First-principles data

Within r2SCAN, perovskite-type TmRh3B is found to have a Rh site magnetic moment without 4f moments of 0.16 μB.
Within r2SCAN, ErZrSb in I4/mmm is found to have an Er site magnetic moment without 4f moments of 0.05 μB and a Zr site magnetic moment without 4f moments of 0.05 μB.
TbZn in Pm-3m was studied in r2SCAN, where its Tb site magnetic moment without 4f moments equals 0.10 μB and its Zn site magnetic moment without 4f moments equals 0.03 μB.
ErCrO4 in I4122 was studied in r2SCAN+U, where its Cr site magnetic moment without 4f moments equals 0.80 μB.